PET-OMAD-S (machine-learned potential) predicts that MoRh6Ga (space group P4/mmm) has a unit cell volume (8 atoms) of 109.2 Å³.

r²SCAN predicts that Ta7Si (space group P4/mbm) has a unit cell volume (64 atoms) of 1119 Å³.

r²SCAN predicts that MgY2Se4 (space group C2) has a unit cell volume (14 atoms) of 466.5 Å³ and a volume per atom of 33.32 Å³.

r²SCAN predicts that tetragonal LiErO2 has a unit cell volume of 196.3 Å³ and a number of formula units Z of 4.

SevenNet-l3i5 (machine-learned potential) predicts that DyCoSi (space group Pnma) has a unit cell volume (12 atoms) of 199.3 Å³.

MACE-MPA-0 (machine-learned potential) predicts that NbTi2O6 (space group P-3m1) has a unit cell volume (Z = 1) of 89.90 Å³.

PBEsol gives MgZnS2 (space group I-42d) a unit cell volume of 333.5 Å³, a number of formula units Z of 4 and a volume per atom of 20.85 Å³.

PBEsol gives Mg2NF (space group I41/amd) a unit cell volume (Z = 4) of 175.8 Å³.

HSE06 gives Ga2Ti2O7 (space group C2/m) a unit cell volume (22 atoms) of 263.7 Å³.

GFN1-xTB (tight binding) predicts that In2PAs (space group P-4m2) has a unit cell volume of 109.0 Å³, a number of formula units Z of 1 and a volume per atom of 27.24 Å³.

r²SCAN gives TiNiPdGa (space group F-43m) a unit cell volume (16 atoms) of 220.0 Å³.

r2SCAN+rVV10 predicts that Ga(NO2)(NO3)4 (space group C2) has a unit cell volume of 485.2 Å³, a number of atoms in the cell of 40 and a volume per atom of 12.13 Å³.

PBEsol predicts that cubic perovskite SrSnO3 has a unit cell volume (Z = 1) of 66.69 Å³.

PBEsol gives CdZn3Se3Te (space group Cm) a unit cell volume of 401.3 Å³ and a number of formula units Z of 2.

r2SCAN+D3(BJ) gives Sr2Ta2O7 (space group C2/m) a unit cell volume of 388.8 Å³ and a number of formula units Z of 2.

LDA predicts that SrMg5 (space group P6/mmm) has a unit cell volume of 155.9 Å³ and a number of formula units Z of 1.